Task: estimate the PBEsol+DMFT result for Co3Ga6Ni2Rh (I4/mmm) (biaxially strained by -1.5% in the (110) plane).
Answer: electronic specific heat coefficient C_el/T 34.33 mJ/(mol K²)

Task: estimate the PBEsol+DMFT result for the (010) face of CuO4Ru (P2_1/c) (film 8.7 angstroms in thickness).
Answer: electronic specific heat coefficient C_el/T 13.116 mJ/(mol K²)

Task: estimate the PBEsol+DMFT result for Co4NiPt (P-6m2).
Answer: electronic specific heat coefficient C_el/T 105.24 mJ/(mol K²)

Q: What does PBEsol+DMFT give for orthorhombic NiGe (Pnma)?
A: The electronic specific heat coefficient C_el/T is 1.380 mJ/(mol K²).

Task: estimate the PBEsol+DMFT result for Ta5Fe (P4/mmm) (+2.4% biaxial strain in the (100) plane, other dimensions held).
Answer: electronic specific heat coefficient C_el/T 16.926 mJ/(mol K²)

Task: estimate the PBEsol+DMFT result for MoWTl2O8 (Cmmm).
Answer: electronic specific heat coefficient C_el/T 23.17 mJ/(mol K²)

Task: estimate the PBEsol+DMFT result for Br6CsMo (R-3m).
Answer: electronic specific heat coefficient C_el/T 57.136 mJ/(mol K²)

Task: estimate the PBEsol+DMFT result for Al3Li2NiZr3 (P-62m).
Answer: electronic specific heat coefficient C_el/T 11.349 mJ/(mol K²)